DFT results

We ran r²SCAN on half-Heusler ZrIrSb and found that its net magnetic moment is 0.00 μB/atom. When a (101) slab of LaCr2P2 (I4/mmm, no. 139) (film thickness 7.1 Å) is calculated with HSE, the net magnetic moment is 1.27 μB/atom. We ran r²SCAN on Zn2(CO3)(OH)2 (P21/c) and found that its net magnetic moment is 0.00 μB/atom. When a (11-20) slab of BaCo2F6 (P-31m, no. 162) (film thickness 8.0 Å) is calculated with r²SCAN, the net magnetic moment is 0.67 μB/atom. When Hf3Mn2Si4 (C2/m, no. 12) is calculated with r²SCAN, the net magnetic moment is 0.00 μB/atom. We ran HSE on CrNi5 (F-43m, no. 216) (remark: not the ground state) and found that its net magnetic moment is 1.32 μB/atom. When MnAgIn2Se4 (I-42m, no. 121) is calculated with GGA-PBEsol, the net magnetic moment is 0.53 μB/atom. We ran r²SCAN on Fe6Al2C (Fm-3m, no. 225) and found that its net magnetic moment is 0.00 μB/atom. When Cu3Ge2Sb5 (R-3m, no. 166) is calculated with r2SCAN+rVV10, the net magnetic moment is 0.00 μB/atom. In the lab, CoPd (phase not stated) at ambient pressure shows a saturation moment per atom of 1.16 μB. We ran GGA-PBEsol on CoPd (R-3m, no. 166) (under an applied pressure of 9 GPa) and found that its net magnetic moment is 1.07 μB/atom. We ran r²SCAN on TiV2Al2 (P4/mbm, no. 127) and found that its net magnetic moment is 0.00 μB/atom. When LiAuO2 (P4_2/mmc, no. 131) is calculated with r²SCAN, the net magnetic moment is 0.00 μB/atom. When LaTh2PuS4 (P2/m, no. 10) is calculated with r²SCAN, the net magnetic moment is 0.00 μB/atom. We ran r²SCAN on BeGeN2 (Pna2_1, no. 33) and found that its net magnetic moment is 0.00 μB/atom. We ran r²SCAN on a (100)-oriented film of NbPd (slab thickness of about 9 Å, indexed in the ordered cell, Nb atoms nearest the surface replaced with V) and found that its net magnetic moment is 0.66 μB/atom. When Nb2Te3Se (P-6m2, no. 187) is calculated with r2SCAN+rVV10, the net magnetic moment is 0.29 μB/atom. When ScAlTeO6 (P312, no. 149) is calculated with HSE, the net magnetic moment is 0.00 μB/atom. When Nb2MnFe3 (P6_3/mmc, no. 194) is calculated with r²SCAN, the net magnetic moment is 0.35 μB/atom. As measured, CrTe (P63/mmc) has a saturation moment per atom of 1.2 μB. We ran r²SCAN on NiAs-type chromium monotelluride and found that its net magnetic moment is 2.00 μB/atom. We ran r²SCAN on KCoTaS3 (P2_1/m, no. 11) and found that its net magnetic moment is 0.20 μB/atom. We ran r²SCAN on Ti5N4 (P-3m1) and found that its net magnetic moment is 0.00 μB/atom. When YScMg (Cmcm, no. 63) is calculated with r²SCAN, the net magnetic moment is 0.37 μB/atom. When Ga4As3N (P-43m, no. 215) is calculated with r²SCAN, the net magnetic moment is 0.00 μB/atom. When (NH4)2Cd4ClF9 (P2_1/m, no. 11) is calculated with r²SCAN, the net magnetic moment is 0.00 μB/atom.